{"compound": "NbN(100)–1L GeS interface", "method": "r²SCAN+rVV10 with HSE06 band edges", "remark": "the sheet didn't stay whole; this method failed a lab check: a barrier's change between two contacts, against spectra", "ΦBn [eV]": 0.629, "ΦBp [eV]": 1.77}
{"compound": "Os(0001) on ZrO2(111) (baddeleyite structure)", "method": "r²SCAN+rVV10 with HSE06 band edges", "ΦBn [eV]": 1.76}
{"compound": "Cu2Sb on c-BN(001)", "method": "r²SCAN with HSE06 band edges", "remark": "this method failed its lab check", "ΦBn [eV]": 3.38, "ΦBp [eV]": 2.41}
{"compound": "Mo₃Si(110) (Pm-3n) on top of ZnSe(110) (F-43m)", "method": "r²SCAN+rVV10 with HSE06 band edges", "remark": "this method failed a lab check: a barrier's change between two metals on one substrate", "ΦBn [eV]": 0.82, "ΦBp [eV]": 1.52}
{"compound": "Si→N substitution at the CoSi₂/Si(111) interface (type A)", "system": "1.95×10¹⁴ per cm²", "method": "r2SCAN", "remark": "another sort of site lies lower; an idealized interface; this method failed its lab check", "ΦBn [eV]": 0.36, "Schottky barrier height for holes [eV]": 0.41}
{"compound": "Sc(0001) on KBr(110) (rock salt structure)", "method": "r²SCAN+rVV10 with HSE06 band edges", "ΦBn [eV]": 0.74}
{"compound": "PdCu₃(111) (Pm-3m) on top of Ca₅P₃O₁₂F(0001) (P6₃/m)", "method": "r²SCAN+rVV10 with HSE06 band edges", "remark": "this method failed a lab check: a barrier's change between two metals on one substrate", "ΦBn [eV]": 3.77, "ΦBp [eV]": 3.78}
{"compound": "YGa₂(11-20) (P6/mmm) on top of SrZn₂P₂(0001) (P-3m1)", "method": "r²SCAN+rVV10 with HSE06 band edges", "remark": "this method failed a lab check: a barrier's change between two metals on one substrate", "ΦBn [eV]": 1.02, "ΦBp [eV]": 0.42}
{"compound": "YP(100) (Fm-3m) on top of CaCN₂(01-12) (R-3m)", "method": "r²SCAN+rVV10 with HSE06 band edges", "remark": "this method failed a lab check: a barrier's change between two metals on one substrate", "ΦBn [eV]": 2.43, "ΦBp [eV]": 2.42}
{"compound": "PtSe₂(0001) (P-3m1) on top of AlGaAs₂(112) (P-4m2) [zincblende (110)]", "method": "r²SCAN+rVV10 with HSE06 band edges", "remark": "this method failed a lab check: a barrier's change between two metals on one substrate", "ΦBn [eV]": 1.10, "ΦBp [eV]": 0.65}
{"compound": "Sb₂Te(0001) (P-3m1) on top of KLaO₂(10-14) (R-3m), coincidence cell 2", "method": "r²SCAN+rVV10 with HSE06 band edges", "remark": "this method failed a lab check: a barrier's change between two metals on one substrate", "ΦBn [eV]": 3.87, "ΦBp [eV]": 1.26}
{"compound": "In on AlGaAs2(001)", "method": "r²SCAN with HSE06 band edges", "remark": "this method failed a lab check: a barrier's change between two contacts on one III–V crystal; this method failed a lab check: a barrier's change between two nitrides or other such compounds on Si or Ge", "ΦBn [eV]": 1.15, "ΦBp [eV]": 0.594}
{"compound": "Si(111) contacted by NiSi, with segregated N", "method": "r²SCAN with HSE06 band edges", "remark": "this method failed its lab check", "ΦBn [eV]": 0.54, "ΦBp [eV]": 0.57}
{"compound": "Pa-3 PdAs2(100) on P42/mnm FeGa3(001)", "method": "r²SCAN+rVV10 with HSE06 band edges", "remark": "this method failed a lab check: a barrier's change between two metals on one substrate", "ΦBn [eV]": 0.37, "ΦBp [eV]": 0.55}
{"compound": "P-3m1 Ti2O(0001) on P-3m1 CaMg2As2(0001)", "method": "r²SCAN+rVV10 with HSE06 band edges", "remark": "this method failed a lab check: a barrier's change between two metals on one substrate", "ΦBn [eV]": 0.43, "ΦBp [eV]": 1.42}
{"compound": "P21/m HfTe3(001) on R-3m NaErS2(10-14)", "method": "r²SCAN+rVV10 with HSE06 band edges", "remark": "this method failed a lab check: a barrier's change between two metals on one substrate; 4f levels left out", "ΦBn [eV]": 2.53, "ΦBp [eV]": 0.61}